Computed values

C40 TiSi2 (P6222) by r2SCAN meta-GGA -> electron phonon coupling lambda 0.34, three lowest branches share of lambda 14 %, superconducting temperature 0.12 K, superconducting temperature anisotropic 0.13 K, superconducting temperature by McMillan's formula 0.14 K, superconducting temperature by Allen and Dynes formula 0.14 K
Rh₂TaZn (I4/mmm) by r2SCAN meta-GGA -> electron phonon coupling lambda 0.25, three lowest branches share of lambda 53 %, superconducting temperature 0.00 K, superconducting temperature anisotropic 0.00 K, Sommerfeld coefficient with phonon enhancement 3.3 mJ/(K² mol of formula units), states of both spins at Fermi level 0.28 per eV per atom
TaPt2 (Cmcm) by r2SCAN meta-GGA -> electron phonon coupling lambda 0.41, three lowest branches share of lambda 39 %, superconducting temperature 0.22 K, superconducting temperature anisotropic 0.28 K, superconducting temperature by McMillan's formula 0.26 K, superconducting temperature by Allen and Dynes formula 0.27 K
Ge₂Nb₃ (P4/mbm) by r2SCAN meta-GGA -> electron phonon coupling lambda 0.89, three lowest branches share of lambda 31 %, superconducting temperature 8.4 K, superconducting temperature anisotropic 8.9 K, superconducting temperature by McMillan's formula 8.7 K, superconducting temperature by Allen and Dynes formula 9.1 K
SrPtSi (P213) by PBEsol + spin-orbit coupling -> electron phonon coupling lambda 0.17, three lowest branches share of lambda 18 %, superconducting temperature 0.00 K, superconducting temperature anisotropic 0.00 K, Sommerfeld coefficient with phonon enhancement 1.5 mJ/(K² mol of formula units), states of both spins at Fermi level 0.19 per eV per atom
C15 Ir₂Y by r2SCAN meta-GGA -> electron phonon coupling lambda 0.35, three lowest branches share of lambda 19 %, superconducting temperature 0.00 K, superconducting temperature anisotropic 0.12 K, Sommerfeld coefficient with phonon enhancement 4.7 mJ/(K² mol of formula units), states of both spins at Fermi level 0.50 per eV per atom [measured: superconducting temperature 2.18 K]
inverse Heusler AlCoFe₂ by DFT (PBEsol) -> electron phonon coupling lambda (carriers by spin, minority) 0.29, transport electron phonon coupling (carriers by spin, minority) 0.28
Ni₁₆Si₇Zr₆ G-phase by r2SCAN meta-GGA -> electron phonon coupling lambda 0.24, three lowest branches share of lambda 4 %, superconducting temperature 0.00 K, superconducting temperature anisotropic 0.00 K, Sommerfeld coefficient with phonon enhancement 44 mJ/(K² mol of formula units), states of both spins at Fermi level 0.52 per eV per atom
Co₃NiSi₈ (Pm3̄m) by r2SCAN meta-GGA -> electron phonon coupling lambda 0.30, three lowest branches share of lambda 21 %, superconducting temperature 0.00 K, superconducting temperature anisotropic 0.00 K, Sommerfeld coefficient with phonon enhancement 8.7 mJ/(K² mol of formula units), states of both spins at Fermi level 0.24 per eV per atom
AlNiTb (P6̄2m) by r2SCAN meta-GGA -> electron phonon coupling lambda 0.50, three lowest branches share of lambda 25 %, superconducting temperature without 4f moments 1.0 K, superconducting temperature anisotropic without 4f moments 1.1 K, superconducting temperature by McMillan's formula without 4f moments 1.2 K, superconducting temperature by Allen and Dynes formula without 4f moments 1.2 K
AgBiPd₂ (Fm3̄m) by r2SCAN meta-GGA -> electron phonon coupling lambda 0.60, three lowest branches share of lambda 68 %, superconducting temperature 0.84 K, superconducting temperature anisotropic 0.90 K, superconducting temperature by McMillan's formula 1.0 K, superconducting temperature by Allen and Dynes formula 1.0 K